Simulation summary

r2SCAN gives BiGeO5Yb in Pbca, No. 61 a cell volume V (64 atoms) of 882.6 Å³.
r2SCAN+rVV10 predicts that MgZn4Te5 in I-4 has a cell volume V (20 atoms) of 582.6 Å³.
r2SCAN gives BaGaMgPd in R3m, No. 160 a cell volume V (hexagonal axes, Z = 3) of 320.6 Å³ and a volume per atom of 26.72 Å³.
PBEsol gives Cu4LiPd7 in Pmm2, No. 25 a cell volume V (Z = 1) of 160.9 Å³.